TiPd12In3 (space group P4/mmm)
functional: r2SCAN
volume-specific absorption cross-section σ$_{abs}$/V of a small sphere in H₂O (400–700 nm): 13 μm²/μm³
volume-specific absorption cross-section σ$_{abs}$/V of a small sphere in H₂O (700–1350 nm): 3.4 μm²/μm³

ordered Sr$_{0.5}$Ca$_{0.5}$Cu$_{2}$ (space group No. 71)
functional: r2SCAN
volume-specific absorption cross-section σ$_{abs}$/V of a small sphere in H₂O (400–700 nm): 24 μm²/μm³
volume-specific absorption cross-section σ$_{abs}$/V of a small sphere in H₂O (700–1350 nm): 9.0 μm²/μm³

InPd$_{3}$Sr$_{3}$ (space group No. 63)
functional: r2SCAN
volume-specific absorption cross-section σ$_{abs}$/V of a small sphere in H₂O (400–700 nm): 32 μm²/μm³
volume-specific absorption cross-section σ$_{abs}$/V of a small sphere in H₂O (700–1350 nm): 7.2 μm²/μm³

B$_{4}$HfMg (space group No. 71)
functional: r2SCAN
volume-specific absorption cross-section σ$_{abs}$/V of a small sphere in H₂O (400–700 nm): 14 μm²/μm³
volume-specific absorption cross-section σ$_{abs}$/V of a small sphere in H₂O (700–1350 nm): 7.1 μm²/μm³

Al$_{3}$Ba$_{2}$SnZn$_{4}$ (space group No. 115)
functional: r2SCAN
volume-specific absorption cross-section σ$_{abs}$/V of a small sphere in H₂O (400–700 nm): 14 μm²/μm³
volume-specific absorption cross-section σ$_{abs}$/V of a small sphere in H₂O (700–1350 nm): 7.1 μm²/μm³

CaPt$_{2}$Zn$_{3}$ (space group No. 191)
functional: r2SCAN
volume-specific absorption cross-section σ$_{abs}$/V of a small sphere in H₂O (400–700 nm): 32 μm²/μm³
volume-specific absorption cross-section σ$_{abs}$/V of a small sphere in H₂O (700–1350 nm): 4.1 μm²/μm³

S$_{5}$SbY$_{5}$ (space group No. 12)
functional: r2SCAN+rVV10
volume-specific absorption cross-section σ$_{abs}$/V of a small sphere in H₂O (400–700 nm): 7.1 μm²/μm³
volume-specific absorption cross-section σ$_{abs}$/V of a small sphere in H₂O (700–1350 nm): 26 μm²/μm³

Ni$_{2}$RuSe$_{4}$ (space group No. 2)
functional: r2SCAN
volume-specific absorption cross-section σ$_{abs}$/V of a small sphere in H₂O (400–700 nm): 17 μm²/μm³
volume-specific absorption cross-section σ$_{abs}$/V of a small sphere in H₂O (700–1350 nm): 5.5 μm²/μm³

Au$_{3}$MgSr$_{2}$Zn$_{4}$ (space group No. 115)
functional: r2SCAN
volume-specific absorption cross-section σ$_{abs}$/V of a small sphere in H₂O (400–700 nm): 26 μm²/μm³
volume-specific absorption cross-section σ$_{abs}$/V of a small sphere in H₂O (700–1350 nm): 4.2 μm²/μm³

AgAlAu$_{2}$ (space group No. 44)
functional: r2SCAN
volume-specific absorption cross-section σ$_{abs}$/V of a small sphere in H₂O (400–700 nm): 20 μm²/μm³
volume-specific absorption cross-section σ$_{abs}$/V of a small sphere in H₂O (700–1350 nm): 2.7 μm²/μm³

Ag$_{5}$InZn$_{4}$ (space group No. 123)
functional: r2SCAN
volume-specific absorption cross-section σ$_{abs}$/V of a small sphere in H₂O (400–700 nm): 13 μm²/μm³
volume-specific absorption cross-section σ$_{abs}$/V of a small sphere in H₂O (700–1350 nm): 2.8 μm²/μm³

Au$_{2}$GeLaSi (space group No. 107)
functional: r2SCAN
volume-specific absorption cross-section σ$_{abs}$/V of a small sphere in H₂O (400–700 nm): 14 μm²/μm³
volume-specific absorption cross-section σ$_{abs}$/V of a small sphere in H₂O (700–1350 nm): 6.2 μm²/μm³

Y2AgZn3Al4 (space group P-4m2)
functional: r2SCAN
volume-specific absorption cross-section σ$_{abs}$/V of a small sphere in H₂O (400–700 nm): 13 μm²/μm³
volume-specific absorption cross-section σ$_{abs}$/V of a small sphere in H₂O (700–1350 nm): 5.7 μm²/μm³

Ca$_{3}$Sn$_{3}$Zn$_{8}$ (space group No. 71)
functional: r2SCAN
volume-specific absorption cross-section σ$_{abs}$/V of a small sphere in H₂O (400–700 nm): 14 μm²/μm³
volume-specific absorption cross-section σ$_{abs}$/V of a small sphere in H₂O (700–1350 nm): 3.7 μm²/μm³

Al$_{2}$NbTi$_{9}$ (space group No. 123)
functional: r2SCAN
volume-specific absorption cross-section σ$_{abs}$/V of a small sphere in H₂O (400–700 nm): 14 μm²/μm³
volume-specific absorption cross-section σ$_{abs}$/V of a small sphere in H₂O (700–1350 nm): 4.4 μm²/μm³

CuLa$_{6}$Zn$_{5}$ (space group No. 71)
functional: r2SCAN
volume-specific absorption cross-section σ$_{abs}$/V of a small sphere in H₂O (400–700 nm): 20 μm²/μm³
volume-specific absorption cross-section σ$_{abs}$/V of a small sphere in H₂O (700–1350 nm): 5.3 μm²/μm³

AuC$_{2}$V$_{3}$ (space group No. 194)
functional: r2SCAN
volume-specific absorption cross-section σ$_{abs}$/V of a small sphere in H₂O (400–700 nm): 17 μm²/μm³
volume-specific absorption cross-section σ$_{abs}$/V of a small sphere in H₂O (700–1350 nm): 3.7 μm²/μm³

Sb$_{3}$Sc$_{3}$Zr$_{2}$ (space group No. 193)
functional: r2SCAN
volume-specific absorption cross-section σ$_{abs}$/V of a small sphere in H₂O (400–700 nm): 16 μm²/μm³
volume-specific absorption cross-section σ$_{abs}$/V of a small sphere in H₂O (700–1350 nm): 7.4 μm²/μm³

BiPPd$_{3}$ (space group No. 62)
functional: r2SCAN
volume-specific absorption cross-section σ$_{abs}$/V of a small sphere in H₂O (400–700 nm): 16 μm²/μm³
volume-specific absorption cross-section σ$_{abs}$/V of a small sphere in H₂O (700–1350 nm): 4.1 μm²/μm³

GeIrSr (space group No. 198)
functional: r2SCAN
volume-specific absorption cross-section σ$_{abs}$/V of a small sphere in H₂O (400–700 nm): 19 μm²/μm³
volume-specific absorption cross-section σ$_{abs}$/V of a small sphere in H₂O (700–1350 nm): 8.5 μm²/μm³

Hf$_{4}$MoZn$_{3}$ (space group No. 123)
functional: r2SCAN
volume-specific absorption cross-section σ$_{abs}$/V of a small sphere in H₂O (400–700 nm): 12 μm²/μm³
volume-specific absorption cross-section σ$_{abs}$/V of a small sphere in H₂O (700–1350 nm): 5.4 μm²/μm³

CrMnS$_{4}$ (space group No. 10)
functional: r2SCAN+rVV10
volume-specific absorption cross-section σ$_{abs}$/V of a small sphere in H₂O (400–700 nm): 13 μm²/μm³
volume-specific absorption cross-section σ$_{abs}$/V of a small sphere in H₂O (700–1350 nm): 8.4 μm²/μm³

BiHfSnO6 (space group P42nm, tetragonal)
functional: r2SCAN
volume-specific absorption cross-section σ$_{abs}$/V of a small sphere in H₂O (400–700 nm): 10 μm²/μm³
volume-specific absorption cross-section σ$_{abs}$/V of a small sphere in H₂O (700–1350 nm): 12 μm²/μm³

AsHf$_{2}$Te$_{2}$ (space group No. 166)
functional: r2SCAN+rVV10
volume-specific absorption cross-section σ$_{abs}$/V of a small sphere in H₂O (400–700 nm): 10 μm²/μm³
volume-specific absorption cross-section σ$_{abs}$/V of a small sphere in H₂O (700–1350 nm): 10 μm²/μm³